Calculations on cubic LaThCo4 (space group F-43m) with DFT (PBEsol) yield a volume of the unit cell of 360.7 Å³, a number of atoms in the cell of 24 and a volume per atom of 15.03 Å³.
Calculations on orthorhombic Rb2TlNO4 (space group Imm2) with DFT (LDA) yield a volume of the unit cell of 262.6 Å³ and a number of atoms in the cell of 16.
Calculations on LaNa2BiS4 (space group P-1) with DFT (r2SCAN) yield a volume of the unit cell of 590.6 Å³ and a number of formula units Z of 3.
Calculations on trigonal Na2NiF6 (space group P321) with hybrid DFT (HSE06) yield a volume of the unit cell (27 atoms) of 362.9 Å³.
With DFT (r2SCAN), we obtain for tetragonal Ti4Ru5Sn (space group P4/mmm) a volume of the unit cell of 148.0 Å³, a number of formula units Z of 1 and a volume per atom of 14.80 Å³.
Calculations on Ti2ZnAl3 (space group P63/mmc) with DFT (LDA) yield a volume of the unit cell of 178.1 Å³ and a number of formula units Z of 2.
With MACE-MPA-0 (machine-learned potential), we obtain for orthorhombic MnFeNi2 (space group Pmmm) a volume of the unit cell (4 atoms) of 46.29 Å³.
With DFT (PBEsol), we obtain for Ag12SiGeS2O16 (space group I-4m2) a volume of the unit cell of 857.7 Å³ and a number of formula units Z of 2.